Computed values

[r2SCAN meta-GGA] A-site-ordered spinel CuInCr4S8: energy above hull = 0.0 meV/atom, cohesive energy = 4.11 eV/atom, density = 4.18 g/cm³
[r2SCAN meta-GGA] IrSbSe (P21/c): energy above hull = 21 meV/atom, cohesive energy = 4.59 eV/atom, density = 10.42 g/cm³, formation energy with spin-orbit coupling = -0.515 eV/atom [experimental value: IrSbSe (pyrite type, P213): density 11.04 g/cm³ (298 K, ordered, X-ray density)]
[r2SCAN meta-GGA] Sr4Al6CrO16 (I-4m2): energy above hull = 8 meV/atom, cohesive energy = 6.02 eV/atom, density = 3.23 g/cm³
[r²SCAN+rVV10] RbSmGeS4 (P21/m) (remark: 4f levels left out): energy above hull = 0.0 meV/atom, density = 3.96 g/cm³